DFT results

r2SCAN+rVV10 predicts that C₈H₆F₃IO₆S (P1̄, No. 2) has an electron occupation of the 3p subshell per sulfur atom of 1.4, a band center ε_3p − E_VBM of occupied S states of -6.06 eV, an electron occupation of the 5p subshell per iodine atom of 3.7, a band center ε_5p − E_VBM of occupied I states of -3.08 eV, an electron occupation of the 2p subshell per fluorine atom of 5.1 and a band center ε_2p − E_VBM of occupied F states of -5.62 eV. r2SCAN shifted to the HSE06 gap predicts that Ba₇BrClF₁₂ (P6̄, No. 174) has a direct absorption edge (α = 1 μm⁻¹) of 7.25 eV, a theoretical onset–gap separation (E_onset − E_gap) of 0.24 eV, a direct absorption edge (α = 10 μm⁻¹) of 8.43 eV, a direct absorption coefficient at 589 nm of 0.00 per μm and a theoretical maximum power conversion efficiency of a 0.5 μm thick solar cell from direct absorption of 0.0 %. HSE06+D3 gives magnesium aluminum selenide (MgAl₂Se₄) (R3̄m, No. 166) a mean atomic volume of 22.9 Å³/atom. r2SCAN meta-GGA predicts that Fr2CdZn3F12 (R-3m) has a net magnetization of 0.11 μB/atom. r2SCAN meta-GGA gives GeRuTe (P2₁/c, No. 14) (temp. 600 K) a frequency below which phonons contribute 50% of κL of 73 cm-1 and a frequency below which phonons contribute 90% of κL of 152 cm-1. r2SCAN + spin-orbit coupling gives free carriers (electrons) in Li₃Sc(BO₃)₂ (P2₁/c, No. 14) a thermopower at 900 K for a doping level of 1e+18 cm⁻³ of -798 μV/K, a thermopower at 900 K for a doping level of 1e+19 cm⁻³ of -600 μV/K, a thermopower at 900 K for a doping level of 1e+20 cm⁻³ of -402 μV/K and a thermopower at 900 K for a doping level of 1e+21 cm⁻³ of -207 μV/K. r2SCAN with HSE06 band edges predicts that an Ag_Sc center in delafossite AgScO₂ has a FWHM at 300 K of the luminescence from hole capture by a centre of charge -2 of 0.55 eV. r2SCAN meta-GGA gives intermetallic TaNb₆W₃ (P2₁/m, No. 11) an electron occupation of the 5d subshell per tantalum atom of 3.9, a centroid of the occupied Ta 5d PDOS (EF = 0) of -1.71 eV, an electron occupation of the 4d subshell per niobium atom of 4.3, a centroid of the occupied Nb 4d PDOS (EF = 0) of -1.90 eV, an electron occupation of the 5d subshell per tungsten atom of 4.9 and a centroid of the occupied W 5d PDOS (EF = 0) of -1.95 eV. r2SCAN+rVV10 predicts that an InP (100) [F4̄3m]/BaTe₃ (001) [P4̄2₁m] junction has a d_min (film–substrate) of 2.49 Å. r2SCAN+D4 predicts that K2InCl5 (C2) has a me* of 0.72 m0. r2SCAN+U predicts that strontium cobalt americium oxide (Sr₃Co₂AmO₈) (P1, No. 1) has an americium site moment of 4.66 Bohr magnetons. r2SCAN+rVV10 predicts that potassium magnesium indium bromide (KMgInBr₆) (P3̄1c, No. 163) has a distance to the convex hull of 15 meV/atom, a cohesive energy Ec of 3.04 eV per atom and a D_calc of 3.77 g cm⁻³. r2SCAN meta-GGA gives a H_N center in melt-quenched amorphous O₄₅.₄₅Si₃₆.₃₆N₁₈.₁₈ (arithmetic mean over sites) (remark: the same calculation in HSE06 failed its lab check in oxides; a learned potential made the glass) a (2+/+) level relative to the valence band maximum of 1.36 eV, a (+/0) level relative to the valence band maximum of 1.03 eV, a (0/-) level relative to the valence band maximum of 3.53 eV and a (2+/0) level relative to the valence band maximum of 1.19 eV. r2SCAN meta-GGA gives a (010) slab of magnesium zinc oxide (MgZn₃O₄) (Pmn2₁, No. 31) (Zn₂O₂ termination above MgZnO₂) a specific surface energy of 1.15 J/m². HSE06 hybrid DFT predicts that scandium rhodium oxide (ScRhO₃) (Cmcm, No. 63) has a theoretical band gap Eg of 3.29 eV. r2SCAN+SOC predicts that hafnium cobalt germanide (HfCoGe₂) (P4/nmm, No. 129) has a DOS near EF (about ±0.4 eV) of 0.469 states/eV per atom. r2SCAN with HSE06 band edges predicts that a V_O center in magnesium zinc oxide (MgZnO₂) (R3̄m, No. 166) (in the growth regime where the defect forms most readily) (remark: further charges may be stable) has a defect formation energy at mid-gap of 1.21 eV. r2SCAN meta-GGA gives magnesium zinc telluride (MgZn₂Te₃) (Cc, No. 9) a temperature coefficient of the band gap at 300 K of -0.57 meV/K, a zero-point renormalization of the band gap of -79 meV, an Eg(300 K) − Eg(static lattice) of -208 meV, a temperature-induced bandgap shift from 0 K to 300 K of -129 meV and an isotropic average of the electronic dielectric tensor of 6.70. r2SCAN meta-GGA gives yttrium ruthenium phosphide (Y₅Ru₁₉P₁₂) (P6̄2m, No. 189) a plasma energy of 2.04 eV, a r.m.s. Fermi speed of 2.40 ×10⁵ m/s, a ρλ of 30.3 ×10⁻¹⁶ Ω m², a lowest plasma frequency ωp of 1.29 eV, a largest principal plasma frequency of 3.02 eV and a figure of merit ρλ along the optimal transport axis of 14.0 ×10⁻¹⁶ Ω m². r2SCAN+U predicts that copper nickel oxide (Cu₂Ni₂O₅) (C2/m, No. 12) has a net magnetization of 0.11 μB/atom. r2SCAN meta-GGA gives Cu3AsS4 (Pc) a formation energy of -0.24 eV per atom. As measured, Cu3AsS4 (enargite, Pmn21) has a formation enthalpy of -179 kJ/mol (298.15 K). HSE06 hybrid DFT gives Be₂SnSiAs₄ (I4̄, No. 82) a softest optical mode frequency at q = 0 (negative if unstable) of 101.1 cm-1. r2SCAN+rVV10 gives a Tl (0001) contact to ZrSe₃ monolayer (remark: the sheet didn't stay whole) a work of separation without relaxation of 0.955 J/m², an interfacial separation d_int of 2.932 Å and a work function Φ of the contact of 3.705 eV. GGA-PBEsol gives a neutral Hᵢ center in hafnium tungsten titanium oxide (HfW₂TiO₈) (Cmm2, No. 35) (supercell of 24 atoms) a DOS near EF (about ±0.4 eV) of 0.397 states/eV per atom. r2SCAN+rVV10 gives BiCmI6 (C2) a mean atomic volume of 43.7 Å³/atom. r2SCAN+rVV10 gives cesium thallium mercury chloride (CsTl₂HgCl₅) (I4/mcm, No. 140) a zz component of the Cs electric-field-gradient tensor in its principal axis system of -1.74 ×10²¹ V/m², a ηQ(Cs) of 0.00, a Cs NQCC (absolute value) of 0.144 MHz, a maximum cesium nuclear quadrupole resonance (NQR) frequency of 0.031 MHz and a zz component of the Tl electric-field-gradient tensor in its principal axis system of -7.56 ×10²¹ V/m². r2SCAN+rVV10 with HSE06 band edges gives P-3m1 Sb2Te(0001) on F-43m AlSb(110) (remark: this method failed a lab check: a barrier's change between two metals on one substrate) an electron barrier height of 1.09 eV and a hole barrier height of 0.463 eV. r2SCAN meta-GGA gives WTiSi₃C₅ (P3m1, No. 156) a DOS near EF (about ±0.2 eV) of 0.310 states/eV per atom. HSE06 hybrid DFT gives Ag₂GeTe₃ (Cmc2₁, No. 36) ((100) biaxial strain, ε = -3%) a unit-cell edge length a of 13.79 Å, a unit cell dimension b of 7.526 Å, a c of 7.070 Å, a D_calc of 6.076 g cm⁻³, an average nearest-neighbor distance of 2.631 Å and a min. Te–1NN distance of 2.554 Å. r2SCAN with HSE06 band edges gives a Mg_Cu center in CuGaOS (P2₁/c, No. 14) (in the growth regime where the defect forms most readily) a defect formation energy at mid-gap of 2.06 eV. r2SCAN meta-GGA predicts that MgHf(SO₄)₃ (R3c, No. 161) has an in-plane (ab) hole effective mass of 7.3 m0 and a hole effective mass along the c axis of 12 m0. r2SCAN0 predicts that LiIO₃ (P6₃, No. 173) has a theoretical minimum direct band gap of 6.61 eV.